Simulation summary

Calculations on Cl19LiNb6 (Pmma) with HSE yield a computed Eg^dir of 1.68 eV and a computed band gap in the presence of spin-orbit coupling of 1.69 eV.

Calculations on B3Ca4N6Na (Im-3m) with HSE yield a computed Eg^dir of 3.97 eV.

Calculations on Cl8Li3Pu (R-3m) with HSE yield a computed Eg^dir of 1.12 eV.

With HSE, we obtain for CmPO4 (P21/c) a computed Eg^dir of 7.01 eV and a computed band gap in the presence of spin-orbit coupling of 6.27 eV.

With HSE, we obtain for F4HIn (C2/c) a computed Eg^dir of 6.65 eV and a computed band gap in the presence of spin-orbit coupling of 6.65 eV.

With HSE, we obtain for BaMnO4Y (Pnma) a computed Eg^dir of 1.99 eV.

With HSE, we obtain for ordered Mg0.5Hg0.25Cd0.25Te (I-42m) a computed Eg^dir of 1.85 eV.

With HSE, we obtain for F5SbTl2 (Cmcm) a computed Eg^dir of 4.49 eV, a computed band gap in the presence of spin-orbit coupling of 4.29 eV and a computed min. direct gap (incl. SOC) of 4.33 eV.